{"compound": "LaNiO2", "space_group": "P4/mmm, tetragonal", "method": "PBEsol+DMFT", "max. long-lived d moment (PM state) [μB]": 0.807, "maximum instantaneous local moment of a d shell [μB]": 1.083}
{"compound": "Nb4Sn3", "space_group": "I4/mmm, tetragonal", "method": "PBEsol+DMFT", "max. long-lived d moment (PM state) [μB]": 0.101, "maximum instantaneous local moment of a d shell [μB]": 1.750, "QP mass enhancement": 1.112}
{"compound": "PbVO3", "space_group": "Pnma", "system": "on the lattice of CaVO3", "method": "PBEsol+DMFT", "max. long-lived d moment (PM state) [μB]": 0.331, "maximum instantaneous local moment of a d shell [μB]": 1.572, "QP mass enhancement": 1.542}
{"compound": "rutile VO2", "space_group": "P42/mnm", "system": "+0.75% shear strain between [110] and [001]", "method": "PBEsol+DMFT", "max. long-lived d moment (PM state) [μB]": 0.709, "maximum instantaneous local moment of a d shell [μB]": 1.595, "QP mass enhancement": 2.050}